* YScTi2Ge2 (P4mm): r²SCAN unit cell volume (Z = 1) 119.5 Å³
* GeSb2Se2Te2 (R-3m): LDA unit cell volume (hexagonal axes, 21 atoms) 547.9 Å³
* monoclinic CdHg2In3Sb3O3 (Cm, No. 8): r2SCAN+rVV10 unit cell volume 703.7 Å³, number of formula units Z 2, volume per atom 29.32 Å³
* monoclinic CuSn2As3 (Cc, No. 9): r²SCAN unit cell volume 613.5 Å³, number of formula units Z 4, volume per atom 25.56 Å³
* trigonal Ba3Mg2Cu2As4 (P-3m1, No. 164): HISS unit cell volume (Z = 1) 285.3 Å³
* tetragonal WSi (P4/nmm, No. 129): HSE06 unit cell volume (Z = 2) 55.71 Å³, volume per atom 13.93 Å³
* rhombohedral SrAg (R-3m, No. 166): HSE06 unit cell volume (hexagonal axes, Z = 6) 451.5 Å³
* orthorhombic GeScSbS4 (F222, No. 22): PBEsol unit cell volume 595.8 Å³, number of atoms in the cell 28, volume per atom 21.28 Å³
* rhombohedral Ga2Al3N5 (R3m, No. 160): PET-OMat-S+D3(BJ) (machine-learned potential) unit cell volume (hexagonal axes) 325.7 Å³, number of formula units Z 3
* rhombohedral LuSc2Hf6 (R3m, No. 160): r²SCAN unit cell volume (hexagonal axes, Z = 3) 633.7 Å³
* monoclinic sodium antimonite (C2/c, No. 15): PBEsol unit cell volume 241.7 Å³, number of formula units Z 4, volume per atom 15.11 Å³
* L11 CoPt: PBEsol unit cell volume (hexagonal axes, 6 atoms) 78.30 Å³
* cubic Sc3TiN4 (Pm-3m, No. 221): r²SCAN unit cell volume (8 atoms) 86.53 Å³, volume per atom 10.82 Å³
* cubic TiRhNiAl (F-43m, No. 216): r²SCAN unit cell volume (Z = 4) 214.0 Å³
* rhombohedral Rb2AgInBr6 (R-3, No. 148): r2SCAN+rVV10 unit cell volume (hexagonal axes, Z = 6) 1943 Å³
* orthorhombic RbPaF6 (Cmme, No. 67): PET-MAD-S 1.6+D3(BJ) (machine-learned potential) unit cell volume (Z = 4) 585.7 Å³, volume per atom 18.30 Å³
* tetragonal BaSrTaMoO6 (P4/nmm, No. 129): r²SCAN unit cell volume 269.0 Å³, number of atoms in the cell 20
* tetragonal Be2AsI (I-42d, No. 122): HSE06+D3 unit cell volume 314.7 Å³, number of atoms in the cell 16
* orthorhombic Mg3CdN2I2 (Cmm2, No. 35): PBE+D3 unit cell volume 363.1 Å³, number of formula units Z 2
* cubic NaTl2ScF6 (Fm-3m, No. 225): r2SCAN+rVV10 unit cell volume (40 atoms) 616.4 Å³
* rocksalt zirconium carbide (Fm-3m, No. 225): r2SCAN+rVV10 unit cell volume (Z = 4) 104.1 Å³
* tetragonal Mo2IrRu5Al4 (I4/mmm, No. 139): HSE06 unit cell volume 325.1 Å³, number of atoms in the cell 24
* CaMg2Hf9N3 (P-3m1): r²SCAN unit cell volume 272.0 Å³, number of atoms in the cell 15
* Ag3Cu2In (P-6m2): r²SCAN unit cell volume 98.43 Å³, number of formula units Z 1, volume per atom 16.40 Å³
* tetragonal ordered Ge0.5Si0.5C (P-4m2, No. 115): r²SCAN unit cell volume (4 atoms) 44.48 Å³, volume per atom 11.12 Å³
* orthorhombic CeVN2 (Pmmn, No. 59): r²SCAN unit cell volume 97.36 Å³, number of formula units Z 2
* cubic ordered Ga0.25Al0.75Sb (P-43m, No. 215): SevenNet-0 (machine-learned potential) unit cell volume (8 atoms) 241.8 Å³
* monoclinic SrIr5Ge3 (P2_1/m, No. 11): r²SCAN unit cell volume (Z = 2) 297.0 Å³, volume per atom 16.50 Å³
* rhombohedral InGa2BSb4 (R3m, No. 160): PET-OMAD-S (machine-learned potential) unit cell volume (hexagonal axes, Z = 3) 648.9 Å³, volume per atom 27.04 Å³
* triclinic CuSn(BO3)2 (P-1, No. 2): r2SCAN+U unit cell volume 96.50 Å³, number of atoms in the cell 10
* trigonal tellurium (P3_121, No. 152): RPBE unit cell volume 115.8 Å³, number of atoms in the cell 3
* monoclinic ordered Si2.5Ge0.5N4 (Pm, No. 6): PBE unit cell volume (14 atoms) 153.2 Å³